Simulation summary

With PBEsol+DMFT, we obtain for Cu₂Si₂S₃O₃ (No. 25) an electronic heat capacity coefficient γ of 4.24 mJ/(mol K²).

Calculations on CrTi₂Te₆ (No. 164) with r2SCAN+rVV10 yield an energy above hull of 6 meV/atom, a cohesive energy of 3.85 eV/atom, a states at Fermi level of 0.41 per eV per atom, an unenhanced Sommerfeld coefficient of 8.64 mJ/(mol K²), a density of 6.28 g/cm³ and a formation energy with spin-orbit coupling of -0.674 eV/atom.

Calculations on HfRuFeGa (No. 216) with PBEsol+DMFT yield an electronic heat capacity coefficient γ of 22.916 mJ/(mol K²).

Calculations on V₃PtB₄ (No. 47) with PBEsol+DMFT yield an electronic heat capacity coefficient γ of 20.656 mJ/(mol K²).

Calculations on La₃FeO₆ (No. 36) (element: O) with harmonic phonons (r2SCAN, with PBEsol+U's Born charges) yield a ratio of the lowest phonon gap's upper edge to its lower (1 if there is no gap) by r2SCAN of 1.07, a zero-point energy by r2SCAN of 52.9 meV per atom, a vibrational entropy at 298 K by r2SCAN of 239 J/(mol K), a harmonic heat capacity at 298 K by r2SCAN of 208 J/(mol K), a mean frequency of O's vibrations by r2SCAN of 360 cm⁻¹ and a mean force constant of O by r2SCAN of 141 N/m.

With r2SCAN+rVV10, we obtain for In2SiF6 (Fmmm) an isochoric heat capacity (50 K) of 66.6 J/(mol K), an isochoric heat capacity (100 K) of 102.6 J/(mol K), an isochoric heat capacity (200 K) of 152.1 J/(mol K), an isochoric heat capacity (298 K) of 180.9 J/(mol K), an isochoric heat capacity (600 K) of 210.6 J/(mol K) and an isochoric heat capacity (1000 K) of 219.6 J/(mol K).

With PBEsol+DMFT, we obtain for TaCrIrNi (No. 47) an electronic heat capacity coefficient γ of 12.912 mJ/(mol K²).

Calculations on Ba₂ZnBiP (No. 11) with r2SCAN+rVV10 yield a vibrational entropy (50 K) of 44.5 J/(mol K), a vibrational entropy (100 K) of 102.0 J/(mol K), a vibrational entropy (200 K) of 176.5 J/(mol K), a vibrational entropy (298 K) of 223.5 J/(mol K), a vibrational entropy (600 K) of 309.0 J/(mol K) and a vibrational entropy (1000 K) of 372.5 J/(mol K).

With PBEsol+DMFT, we obtain for SrYRu₂Ge₂ (No. 99) (lattice fixed to that of SrCaRu₂Ge₂) an electronic heat capacity coefficient γ of 10.920 mJ/(mol K²).

Calculations on NiRuIr4 (Pmmm) with r²SCAN yield an energy above hull of 39 meV/atom, a cohesive energy of 6.57 eV/atom, a states at Fermi level of 0.98 per eV per atom, an unenhanced Sommerfeld coefficient of 13.92 mJ/(mol K²), a density of 18.98 g/cm³ and a formation energy with spin-orbit coupling of -0.007 eV/atom.

Calculations on half-Heusler ErPtBi with r²SCAN (remark: 4f levels left out) yield an energy above hull of 0.0 meV/atom, a states at Fermi level of 0.018 per eV per atom, an unenhanced Sommerfeld coefficient of 0.12 mJ/(mol K²), a density of 12.89 g/cm³ and a formation energy with spin-orbit coupling of -1.124 eV/atom.

With r²SCAN, we obtain for BAl₄As₄Sb (No. 44) a lowest optical phonon at the zone centre (negative if imaginary) of 59.41 cm⁻¹, a mean linear thermal expansion coefficient at 300 K of 4.452 10⁻⁶/K, a mean Grüneisen parameter at 300 K of 0.630, a heat capacity at constant pressure at 300 K of 217.4 J/(mol K) and an entropy at 298.15 K of 272.1 J/(mol K).

With r²SCAN, we obtain for YNiSi (P-6m2) an energy above hull of 27 meV/atom, a cohesive energy of 5.29 eV/atom, a states at Fermi level of 0.87 per eV per atom, an unenhanced Sommerfeld coefficient of 6.15 mJ/(mol K²) and a density of 5.35 g/cm³.

Calculations on Cu₂Si (No. 71) with r²SCAN yield an energy above hull of 101 meV/atom, a cohesive energy of 4.12 eV/atom, a states at Fermi level of 0.26 per eV per atom, an unenhanced Sommerfeld coefficient of 1.80 mJ/(mol K²) and a density of 7.20 g/cm³.

With r²SCAN, we obtain for ZrNi2Zn (P63/mmc) an energy above hull of 0.0 meV/atom, a cohesive energy of 4.55 eV/atom, a states at Fermi level of 0.58 per eV per atom, an unenhanced Sommerfeld coefficient of 5.48 mJ/(mol K²) and a density of 7.98 g/cm³.

With r²SCAN, we obtain for Sc₂NiP (No. 38) an energy above hull of 0.0 meV/atom, a cohesive energy of 5.12 eV/atom, a states at Fermi level of 0.48 per eV per atom, an unenhanced Sommerfeld coefficient of 4.52 mJ/(mol K²) and a density of 4.47 g/cm³.

With r²SCAN, we obtain for V₃Fe₈Al (No. 156) an energy above hull of 147 meV/atom, a cohesive energy of 4.60 eV/atom, a states at Fermi level of 0.95 per eV per atom, an unenhanced Sommerfeld coefficient of 26.8 mJ/(mol K²) and a density of 6.83 g/cm³.

With first-order quasi-harmonic phonons in HSE06 (with r2SCAN's k-mesh correction), we obtain for magnesium hexafluorosilicate (MgSiF6) (No. 148) a mean linear thermal expansion at 300 K by HSE06 of 20.8 10⁻⁶/K, a mean Grüneisen parameter at 300 K by HSE06 of 0.73, a thermal pressure coefficient at 300 K by HSE06 of 1.86 MPa/K, a heat capacity at constant pressure at 300 K by HSE06 of 150.4 J/(mol K), a volume at 300 K with vibrations by HSE06 of 12.19 Å³ per atom and a share of the positive part of the expansion at 300 K that modes with a negative Grüneisen parameter cancel, by HSE06 of 0.00 %.

Calculations on VMo (Pm-3m) with LDA yield a mean linear thermal expansion coefficient at 300 K of 6.055 10⁻⁶/K, a mean Grüneisen parameter at 300 K of 1.670, a heat capacity at constant pressure at 300 K of 46.60 J/(mol K) and an entropy at 298.15 K of 52.64 J/(mol K).

Calculations on Ba2Cu2FeO6 (C2/m) with r2SCAN+U yield an energy above hull of 148 meV/atom, a states at Fermi level of 0.22 per eV per atom, an unenhanced Sommerfeld coefficient of 5.8 mJ/(mol K²) and a density of 6.01 g/cm³.

With r²SCAN, we obtain for A15 Mo₃Sn an isochoric heat capacity (50 K) of 20.0 J/(mol K), an isochoric heat capacity (100 K) of 58.4 J/(mol K), an isochoric heat capacity (200 K) of 86.0 J/(mol K), an isochoric heat capacity (298 K) of 93.2 J/(mol K), an isochoric heat capacity (600 K) of 98.0 J/(mol K) and an isochoric heat capacity (1000 K) of 99.2 J/(mol K).

Calculations on Cd4As3P5 (P2) with PET-OMAD-S (machine-learned potential) yield a mean linear thermal expansion coefficient at 300 K of 9.344 10⁻⁶/K, a mean Grüneisen parameter at 300 K of 0.753, a heat capacity at constant pressure at 300 K of 275.4 J/(mol K) and an entropy at 298.15 K of 410.5 J/(mol K).

Calculations on Zr₂Ni₃CuGa₂ (No. 156) with r²SCAN yield an energy above hull of 11 meV/atom, a cohesive energy of 4.92 eV/atom, a states at Fermi level of 0.34 per eV per atom, an unenhanced Sommerfeld coefficient of 6.48 mJ/(mol K²) and a density of 8.00 g/cm³.

Calculations on Sc₃Co₂Ga (No. 123) (-3.6% uniaxial deformation along [001]) with PBEsol+DMFT yield an electronic heat capacity coefficient γ of 18.198 mJ/(mol K²).

With r²SCAN, we obtain for MgHf3 (I4/mmm) an energy above hull of 102 meV/atom, a cohesive energy of 5.10 eV/atom, a states at Fermi level of 0.57 per eV per atom, an unenhanced Sommerfeld coefficient of 5.36 mJ/(mol K²), a density of 10.74 g/cm³ and a formation energy with spin-orbit coupling of 0.099 eV/atom.

With PBEsol+DMFT, we obtain for Fe₂Co₂Al₃Si (No. 123) (+2% uniaxial deformation along [001]) an electronic heat capacity coefficient γ of 30.336 mJ/(mol K²).

Calculations on La₂Pd₃Si₃ (No. 59) with r²SCAN yield an energy above hull of 0.0 meV/atom, a cohesive energy of 5.25 eV/atom, a states at Fermi level of 0.57 per eV per atom, an unenhanced Sommerfeld coefficient of 10.80 mJ/(mol K²) and a density of 7.14 g/cm³.

Calculations on a Sc₃CoIn₂(110) slab (No. 123) (4.5 Å thin film) with PBEsol+DMFT yield an electronic heat capacity coefficient γ of 10.854 mJ/(mol K²).

With PBEsol+DMFT, we obtain for Zr₂NbB₆ (No. 166) an electronic heat capacity coefficient γ of 4.509 mJ/(mol K²).

With PET-OMAD-S (machine-learned potential), we obtain for rocksalt tin arsenide (SnAs) (at a pressure of 1 GPa) a mean linear thermal expansion coefficient at 300 K of 16.33 10⁻⁶/K, a mean Grüneisen parameter at 300 K of 2.056, a heat capacity at constant pressure at 300 K of 50.16 J/(mol K) and an entropy at 298.15 K of 86.56 J/(mol K).

Calculations on tetragonal copper manganese arsenide (MnCuAs) with r²SCAN yield a vibrational entropy (50 K) of 12.3 J/(mol K), a vibrational entropy (100 K) of 40.2 J/(mol K), a vibrational entropy (200 K) of 82.8 J/(mol K), a vibrational entropy (298 K) of 111.0 J/(mol K), a vibrational entropy (600 K) of 162.0 J/(mol K) and a vibrational entropy (1000 K) of 200.1 J/(mol K).

With r2SCAN+DMFT at 600 K with a fixed double counting, we obtain for V₆FeSn (No. 200) (double counting: fixed, bands: r2scan, kelvin: 600) a magnetic ions' share of the states at the poorer edge of the gap by DMFT, taken as 0 if there is no gap or a wide band sets it of 0.00 % and an electronic heat capacity coefficient by DMFT of 24.8 mJ/(mol K²).